When SrZnO2 (Pnma) is calculated with DFT-r2SCAN, the fixed-lattice el-ph contribution to dE_g/dT at 300 K is -0.54 meV/K, the band gap ZPR at fixed lattice parameters is -388 meV and the phonon-induced band gap shift at 300 K (fixed lattice, including zero-point motion) is -473 meV.
We ran DFT-HSE06 on the vacancy-hydrogen pair (Vac_{Si}–H_{i}) in 4H-SiC (remark: v_Si–H_i can rearrange into a lower defect; v_Si can rearrange into a lower defect) and found that its binding energy for (Vac_{Si}–H_{i})^{0} formed from Vac_{Si}^{-} + H_{i}^{+} (energy released on pairing) is 3.96 eV, its binding energy for (Vac_{Si}–H_{i})^{-} formed from Vac_{Si}^{0} + H_{i}^{-} (energy released on pairing) is 4.76 eV, its binding energy for (Vac_{Si}–H_{i})^{2-} formed from Vac_{Si}^{-} + H_{i}^{-} (energy released on pairing) is 3.81 eV and its binding energy for (Vac_{Si}–H_{i})^{3-} formed from Vac_{Si}^{2-} + H_{i}^{-} (energy released on pairing) is 3.63 eV.
We ran DFT-HSE06 on Rb2Ag2F5 (P4/mmm) and found that its calculated bandgap energy is 0.00 eV.
When NaLi3Si6 (Pnma) is calculated with DFT-r2SCAN, the 44 component of the elastic stiffness tensor in Voigt notation is 43.5 GPa, the 55 component of the elastic stiffness tensor in Voigt notation is 47.5 GPa and the 66 component of the elastic stiffness tensor in Voigt notation is 37.2 GPa.
We ran r2SCAN+rVV10 on NaAg2YBr6 (R3) and found that its CBM effective mass is 0.37 m_0.
When LiTl2TiCl6 (C2/m) is calculated with r2SCAN+U+rVV10, the b-axis hole mass mh,b is 12 m_0 and the hole mass 13° off the ab-plane normal is 34 m_0.
We ran DFT-r2SCAN on Tb3DyN4 (Pm-3m) and found that its E_form is -1.95 eV atom⁻¹.
When CuGeSe3 (P21/m) is calculated with r2SCAN+rVV10, the calculated bandgap energy is 0.00 eV.
We ran DFT-HSE06 on Co2CrV3(PO4)6 (P1) and found that its calculated min. direct gap is 1.50 eV.
When TaV2Al (P4/mmm) is calculated with DFT-r2SCAN, the imaginary dielectric function ε2 (interband only) at 3 eV is 20 and the imaginary dielectric function ε2 (interband only) at 5 eV is 9.8.
When CsAuCl4(111) (C2/c) (outermost layer Cl, subsurface Cl, Cl, Cl and Cs, from the bulk band edges) is calculated with r2SCAN+rVV10, the surface EA is 5.43 eV.
When TbCoGa4Ge (P4/mmm) is calculated with DFT-r2SCAN (remark: 4f moments left out), the magnetic moment is 0.00 μ_B/atom.
When Ac2NiScO6 (C2/m) is calculated with r2SCAN+U, the Vzz at the Ni nucleus is -6.64 ×10²¹ V/m², the EFG asymmetry parameter η at the Ni site is 0.01, the absolute value of eQV_zz/h at the nickel nucleus is 26.0 MHz, the highest zero-field quadrupole resonance frequency of the Ni nuclei is 13.0 MHz, the Vzz at the Sc nucleus is -2.62 ×10²¹ V/m² and the EFG asymmetry parameter η at the Sc site is 0.36.
We ran r2SCAN+D4 on MoBr2Cl2 (Immm) and found that its volumetric mass density is 4.17 g cm⁻³ and its decomposition energy (negative if stable) is 37 meV per atom.
We ran r2SCAN+rVV10 on the (20-1) surface of CsSb5Te8 (C2/m) and found that its valence band maximum below the vacuum level is 4.01 eV.
We ran DFT-PBEsol on ordered ScAs0.5P0.5 (R-3m) and found that its E_form is -1.49 eV atom⁻¹.
When RbAs4F13 (I-4) is calculated with DFT-r2SCAN, the valence-band separation Ev1 − Ev2 is 0.10 eV.
When a neutral aluminum vacancy defect (Vac_{Al}) in ZnGaAlSe4 (I-4) (Al-rich regime) is calculated with DFT-r2SCAN, the defect formation enthalpy ΔHf is 5.37 eV.
When TiSi4C5 (I-4m2) is calculated with DFT-PBEsol, the bulk modulus B is 208 GPa.
When As2Te2Se (R-3m) is calculated with r2SCAN+rVV10, the phonon cut-off frequency ν_max is 224 1/cm, the phonon band center is 106 1/cm, the Debye characteristic temperature from the first moment of the phonon spectrum is 204 K, the largest phonon DOS gap is 0 1/cm, the ZPVE is 19.8 meV per atom and the constant-volume specific heat capacity at 298 K is 0.251 J/(g K).
When the (10-11) surface of Ba7Pd(BO3)6 (R-3) (ending in Ba over 2 O, from the bulk band edges) is calculated with DFT-r2SCAN, the valence band maximum below the vacuum level is 4.17 eV.
We ran DD-RSH-CAM on an oxygen vacancy defect (Vac_{O}) in ordered Mg0.8Zn0.2O (C2/m) (4i site at (0.4, 0, 0.1)) (remark: further charges may be stable) and found that its trap level Et − Ev (2+/+) is 3.74 eV, its trap depth Ec − Et (2+/+) is 3.56 eV, its trap level Et − Ev (+/0) is 4.40 eV and its donor ionization energy (+/0) is 2.90 eV.
We ran r2SCAN+U on TiNbO4 (Cmmm) and found that its plasma frequency is 2.51 eV, its RMS Fermi velocity is 3.31 ×10⁵ m/s, its ρ0 × λ is 26.9 ×10⁻¹⁶ Ω m², its minimum plasma frequency is 2.12 eV, its Drude plasma energy (maximum over directions) is 3.13 eV and its ρλ along the most favorable axis is 17.5 ×10⁻¹⁶ Ω m².
When K3AgU3S8 (R-3m) is calculated with r2SCAN+rVV10, the electron density-of-states effective mass is 7.0 m_0, the electron effective density of states (Nc) at 300 K is 4.6e+20 cm^-3, the energy difference from the first conduction band to the next with the same spin is 0.00 eV, the separation between the spin-up and spin-down conduction band minima is 0.87 eV, the valence-band hole effective mass is 5.2 m_0 and the hole DOS effective mass is 6.8 m_0.